Simulation summary

Formula; Symmetry; Method; Result
Nb3Mn8Ga intermetallic; P3m1; r²SCAN; "distance between nearest manganese atoms 2.42 Å; distance between nearest niobium atoms 2.82 Å; NN Mn–Ga separation 2.84 Å; NN Nb–Mn separation 2.87 Å"
CuZr2Te4; Fd-3m; r²SCAN+rVV10; "NN Cu–Te separation 2.52 Å; NN Zr–Te separation 2.91 Å"
lithium actinium neptunium nitride LiAcNp2N4; Cmcm; r²SCAN; "NN Li–N separation 1.98 Å; NN Np–N separation 2.26 Å; NN Ac–N separation 2.68 Å"
indium aluminum sulfide InAlS3; P6_1; r²SCAN; "NN Al–S separation 2.24 Å; NN In–S separation 2.50 Å"
Tl2ThI4Cl2; C2/m; r²SCAN+rVV10; "NN Th–Cl separation 2.62 Å; NN Th–I separation 3.09 Å; NN Tl–Cl separation 3.34 Å"
thallium silver iridium fluoride TlAgIrF6; C2; r²SCAN; "NN Ir–F separation 1.93 Å; NN Ag–F separation 2.40 Å; NN Tl–F separation 2.71 Å"
yttrium chromium protactinium oxide YCrPaO6; P312; r²SCAN; "NN Cr–O separation 1.94 Å; NN Pa–O separation 2.20 Å; NN Y–O separation 2.23 Å"
potassium tin fluoride K3SnF7; Cm; r²SCAN; "NN Sn–F separation 1.99 Å; NN K–F separation 2.53 Å"
Sc4MgIr2 intermetallic; R-3m; r²SCAN; "NN Sc–Ir separation 2.67 Å; NN Sc–Mg separation 2.91 Å"
TiOBr; Pmmn; r²SCAN+U+rVV10; "NN Ti–O separation 1.96 Å; NN Ti–Br separation 2.56 Å"
SrPdPt intermetallic; Imma; r²SCAN; "distance between nearest platinum atoms 2.75 Å; NN Pd–Pt separation 2.77 Å; NN Sr–Pd separation 3.23 Å"
bismuth selenide Bi3Se4; C2/m; r²SCAN+rVV10; NN Bi–Se separation 2.86 Å